Simulation summary

ScCo2O6 [P-31m]
functional: optB86b-vdW+SOC
density of states within about 0.2 eV of the Fermi level: 0.573 states/eV per atom
largest spin moment on one atom: 0.836 μB
largest orbital moment on one atom, in size: 0.043 μB

Au3Nb [P4/mmm]
functional: DFT (r2SCAN)
shear modulus: 40.3 GPa
Young's modulus: 112 GPa
Poisson ratio: 0.39
density: 16.2 g/cm³
hydrostatic bulk modulus: 166 GPa
universal anisotropy index: 0.31

PdNi3Ti2HfAs4 [Pm], evaluated at temperature T = 300 K
functional: DFT (r2SCAN)
remark: metallic, and in good metals electrons carry most of the heat; the lattice part leaves out scattering by electrons, so may be too high
lattice thermal conductivity within one 100 nm grain (a): 2.0 W/(m K)
lattice thermal conductivity within one 100 nm grain (b): 3.3 W/(m K)
lattice thermal conductivity within one 100 nm grain (c): 2.7 W/(m K)

LaV2O9I [Pbcm], vacant O site (Va_O), 4d position, fractional coordinates 0.48, 1.0, 0.25
functional: DD-RSH-CAM
remark: further charges may be stable
transition level above valence band (0/-1): 3.24 eV

Ta4N5, (100) slab, around 14 angstroms thick, outermost nitrogen swapped out for oxygen
functional: HSEsol
remark: doubtful
work function: 3.04 eV

TaTi15O32 [P-4m2]
functional: r2SCAN+U
bulk modulus: 196 GPa

RhIn on H-terminated diamond(001)
functional: r2SCAN with HSE06 band edges
remark: this method failed its lab check
electron barrier: 4.90 eV
hole barrier: 0.40 eV

BiCaO2I [Cmcm]
functional: DFT (r2SCAN)
formation energy: -2.00 eV/atom

CuKSe [P6_3/mmc], evaluated at temperature T = 300 K
functional: DFT (r2SCAN)
frequency below which heat is carried (50%): 54 cm-1
frequency below which heat is carried (90%): 108 cm-1

Co7Mg4As6 [Im-3m]
functional: DFT (r2SCAN)
shear modulus: 84.7 GPa
Young's modulus: 208 GPa
Poisson ratio: 0.23
density: 6.91 g/cm³
hydrostatic bulk modulus: 126 GPa
universal anisotropy index: 0.01

marcasite-type osmium diantimonide
functional: DFT (r2SCAN)
lattice thermal conductivity in its best direction at 300 K by the Boltzmann equation in r2SCAN: 26.89 W/(m K)

MnCu2GeTe2S2 [C2], evaluated at temperature T = 300 K
functional: DFT (r2SCAN)
median free path (heat carriers): 110 nm
median speed (heat carriers): 2.1 km/s
median lifetime (heat carriers): 42 ps

amorphous Ge0.34Te0.29S0.37
functional: r2SCAN+rVV10
remark: a learned potential made the glass
density: 4.079 g/cm³
Young's modulus: 20.929 GPa
mean coordination: 2.680
mean bond length: 2.417 Å
formation energy: -0.130 eV/atom

amorphous In0.55Hf0.29Sn0.16O1.725
functional: DFT (r2SCAN)
remark: a learned potential made the glass
static dielectric constant: 16.138

Ga3AuRu2 [P4/mmm]
functional: DFT (r2SCAN)
mean Bader charge (Ru): -0.59 e
mean Bader charge (Au): -0.65 e
mean Bader charge (Ga): 0.61 e

LiKS [P4/nmm], evaluated at temperature T = 600 K
functional: DFT (r2SCAN)
lattice thermal conductivity within one 100 nm grain (a): 1.6 W/(m K)
lattice thermal conductivity within one 100 nm grain (b): 1.6 W/(m K)
lattice thermal conductivity within one 100 nm grain (c): 0.92 W/(m K)

amorphous Si–C (72 at.% Si and 28 at.% C, density 2.301 g/cm³)
functional: r2SCAN+rVV10
remark: a learned potential made the glass; this method failed its lab check; its conductivities tend to be low
Allen-Feldman thermal conductivity (100 K): 0.384 W/(m K)
Allen-Feldman thermal conductivity (150 K): 0.542 W/(m K)
Allen-Feldman thermal conductivity (200 K): 0.638 W/(m K)
Allen-Feldman thermal conductivity (250 K): 0.697 W/(m K)
Allen-Feldman thermal conductivity (400 K): 0.779 W/(m K)
Allen-Feldman thermal conductivity (500 K): 0.802 W/(m K)

Ni3Ti-type Pd3Ti, Au incorporated on the Pd sublattice (Au_Pd) (site 1 of 2), 2.78% Au-doped
functional: DFT (r2SCAN)
lattice constant a: 5.511 Å
lattice constant c: 9.017 Å
mean distance from the doped site to its 12 nearest neighbours: 2.784 Å
change in volume per atom: 0.421 %

In2Ru2Y5 [Cmce], Ru-99 Moessbauer spectrometry
functional: DFT (r2SCAN)
isomer shift against Ru metal (Ru): 0.22 mm/s
quadrupole coupling (Ru): 0.33 mm/s
field gradient Vzz (Ru): 4.32 ×10²¹ V/m²
field gradient's asymmetry (Ru): 0.39

Ga6Fe6Sc [Immm]
functional: DFT (r2SCAN)
largest atomic moment: 2.43 μB
magnetisation: 0.84 T
size of the spin polarisation at Fermi level: 53 %
lead of parallel spins over the best other order: 7 meV per magnetic atom

Ru3Ni3Nb2 [Pmmm]
functional: DFT (r2SCAN)
mean Bader basin volume (Nb): 12.1 Å³
mean Bader basin volume (Ni): 11.9 Å³
mean Bader basin volume (Ru): 15.5 Å³

BaAl(BO3)F2 [P-62c], at 300 K
functional: DFT (r2SCAN)
frequency below which heat is carried in 100 nm grains (50%): 80 cm-1
frequency below which heat is carried in 100 nm grains (90%): 405 cm-1

calcium indate (CaIn2O4) [Fd-3m], La incorporated on the Ca sublattice (La_Ca)
functional: hybrid DFT (HSE06)
remark: further charges may be stable
transition level above valence band (+1/0): 3.51 eV
transition level below conduction band (+1/0): 0.05 eV

InP/InAs1−xPx (x = 0.3125) heterojunction grown on InP(001)
functional: HSE06 + spin-orbit coupling
electron barrier from the first layer into the second: -0.324 eV
hole barrier from the first layer into the second: -0.429 eV
calculated first layer's gap: 1.384 eV
calculated second layer's gap: 0.631 eV